formula  symmetry  method  result
C14H11N3O5  P-1  r2SCAN+rVV10  electron density of states mass 9.3 m_e; effective density of conduction states at 300 K 7.1e+20 per cm³; distance to the next conduction band 0.13 eV; hole mass 4.2 m_e; hole density of states mass 5.2 m_e; effective density of valence states at 300 K 3e+20 per cm³
K4Mg3F10  I4/mmm  r2SCAN  electron density of states mass 0.74 m_e; effective density of conduction states at 300 K 1.6e+19 per cm³; distance to the next conduction band 0.78 eV; hole mass 8.7 m_e; hole density of states mass 10 m_e; effective density of valence states at 300 K 8.2e+20 per cm³
K6Be4O(CO3)6  R-3  r2SCAN  electron density of states mass 0.79 m_e; effective density of conduction states at 300 K 1.8e+19 per cm³; distance to the next conduction band 0.79 eV; hole density of states mass 33 m_e; effective density of valence states at 300 K 4.7e+21 per cm³; distance to the next valence band 0.00 eV
LiPu(HF2)2F2  P21/c  r2SCAN  electron density of states mass 14 m_e; effective density of conduction states at 300 K 1.4e+21 per cm³; distance to the next conduction band of its spin 0.00 eV; distance to the conduction bottom of the other spin 1.61 eV; hole density of states mass 27 m_e; effective density of valence states at 300 K 3.5e+21 per cm³
Cs2AgGaCl6  Fm-3m  r2SCAN+rVV10  electron density of states mass 0.29 m_e; effective density of conduction states at 300 K 4e+18 per cm³; distance to the next conduction band 4.39 eV; hole mass 0.88 m_e; hole density of states mass 5.4 m_e; effective density of valence states at 300 K 3.2e+20 per cm³
Rb2TlVI6  R-3  r2SCAN+U+rVV10  electron density of states mass 10 m_e; effective density of conduction states at 300 K 8.3e+20 per cm³; distance to the next conduction band of its spin 0.96 eV; hole mass 3.4 m_e; hole density of states mass 4.5 m_e; effective density of valence states at 300 K 2.4e+20 per cm³
Ca2NiC4  Ibam  r2SCAN  electron density of states mass 1.9 m_e; effective density of conduction states at 300 K 6.3e+19 per cm³; distance to the next conduction band 0.00 eV; hole mass 0.78 m_e; hole density of states mass 3.8 m_e; effective density of valence states at 300 K 1.8e+20 per cm³
barium ferroniobate  Fm-3m  r2SCAN+U  electron density of states mass 7.1 m_e; effective density of conduction states at 300 K 4.7e+20 per cm³; distance to the next conduction band of its spin 0.00 eV; hole mass 1.5 m_e; hole density of states mass 3.3 m_e; effective density of valence states at 300 K 1.5e+20 per cm³
CsRbCu2ZrSe4  P2  r2SCAN+rVV10  electron density of states mass 0.71 m_e; effective density of conduction states at 300 K 1.5e+19 per cm³; distance to the next conduction band 0.43 eV; hole mass 2.4 m_e; hole density of states mass 3.3 m_e; effective density of valence states at 300 K 1.5e+20 per cm³
Ca6RuN5  Cmcm  r2SCAN  electron density of states mass 7.9 m_e; effective density of conduction states at 300 K 5.6e+20 per cm³; distance to the next conduction band of its spin 0.09 eV; hole mass 15 m_e; hole density of states mass 13 m_e; effective density of valence states at 300 K 1.1e+21 per cm³
Na4Ac3SbS8  R-3m  r2SCAN+rVV10  electron density of states mass 0.75 m_e; effective density of conduction states at 300 K 1.6e+19 per cm³; distance to the next conduction band 0.79 eV; hole mass 0.89 m_e; hole density of states mass 3.2 m_e; effective density of valence states at 300 K 1.4e+20 per cm³
NiCo2Ti3(PO4)6  R3  r2SCAN+U  electron density of states mass 10 m_e; effective density of conduction states at 300 K 8.4e+20 per cm³; distance to the next conduction band of its spin 0.11 eV; distance to the conduction bottom of the other spin 0.00 eV; hole density of states mass 16 m_e; effective density of valence states at 300 K 1.5e+21 per cm³
AgSb2F11  I4/mcm  r2SCAN  electron density of states mass 0.59 m_e; effective density of conduction states at 300 K 1.1e+19 per cm³; distance to the next conduction band 1.52 eV; hole mass 13 m_e; hole density of states mass 10 m_e; effective density of valence states at 300 K 8.2e+20 per cm³
GaSnCl3  R-3  r2SCAN+rVV10  electron density of states mass 3.0 m_e; effective density of conduction states at 300 K 1.3e+20 per cm³; distance to the next conduction band 0.17 eV; hole mass 4.6 m_e; hole density of states mass 3.9 m_e; effective density of valence states at 300 K 2e+20 per cm³
FrCrF4  P-62m  r2SCAN+U  electron density of states mass 4.2 m_e; effective density of conduction states at 300 K 2.2e+20 per cm³; distance to the next conduction band of its spin 0.09 eV; hole density of states mass 20 m_e; effective density of valence states at 300 K 2.3e+21 per cm³; distance to the next valence band of its spin 0.08 eV
C6H4N2S2  P2_1/c  r2SCAN+rVV10  electron density of states mass 5.8 m_e; effective density of conduction states at 300 K 3.5e+20 per cm³; distance to the next conduction band 0.00 eV; hole mass 3.0 m_e; hole density of states mass 9.6 m_e; effective density of valence states at 300 K 7.4e+20 per cm³
La2Ag2O2TeS  P4mm  r2SCAN  electron density of states mass 0.36 m_e; effective density of conduction states at 300 K 5.5e+18 per cm³; distance to the next conduction band 0.86 eV; hole mass 0.60 m_e; hole density of states mass 2.0 m_e; effective density of valence states at 300 K 7.3e+19 per cm³
C14H13NO4S  P2_1  r2SCAN+rVV10  electron density of states mass 6.1 m_e; effective density of conduction states at 300 K 3.8e+20 per cm³; distance to the next conduction band 0.00 eV; hole mass 3.3 m_e; hole density of states mass 9.7 m_e; effective density of valence states at 300 K 7.6e+20 per cm³
CsH5P2O6  C2/c  r2SCAN  electron density of states mass 1.9 m_e; effective density of conduction states at 300 K 6.4e+19 per cm³; distance to the next conduction band 0.29 eV; hole mass 8.0 m_e; hole density of states mass 9.4 m_e; effective density of valence states at 300 K 7.3e+20 per cm³
KAgZnSe2  Cmme  r2SCAN+rVV10  electron density of states mass 0.28 m_e; effective density of conduction states at 300 K 3.7e+18 per cm³; distance to the next conduction band 0.94 eV; hole mass 0.58 m_e; hole density of states mass 0.71 m_e; effective density of valence states at 300 K 1.5e+19 per cm³
C10H19NO6  P1  r2SCAN+rVV10  electron density of states mass 3.4 m_e; effective density of conduction states at 300 K 1.5e+20 per cm³; distance to the next conduction band 0.34 eV; hole mass 3.8 m_e; hole density of states mass 4.4 m_e; effective density of valence states at 300 K 2.3e+20 per cm³
SrCaSn2Te4  P2/m  r2SCAN+rVV10  electron density of states mass 0.36 m_e; effective density of conduction states at 300 K 5.5e+18 per cm³; distance to the next conduction band 0.26 eV; hole mass 0.33 m_e; hole density of states mass 0.30 m_e; effective density of valence states at 300 K 4.1e+18 per cm³
Sb(SH)S  Pnma  r2SCAN+rVV10  electron density of states mass 1.1 m_e; effective density of conduction states at 300 K 3.1e+19 per cm³; distance to the next conduction band 0.00 eV; hole mass 0.78 m_e; hole density of states mass 1.3 m_e; effective density of valence states at 300 K 3.5e+19 per cm³
Cs6NpO6  R-3  r2SCAN  electron density of states mass 1.4 m_e; effective density of conduction states at 300 K 4.2e+19 per cm³; distance to the next conduction band of its spin 0.40 eV; distance to the conduction bottom of the other spin 0.00 eV; hole density of states mass 21 m_e; effective density of valence states at 300 K 2.4e+21 per cm³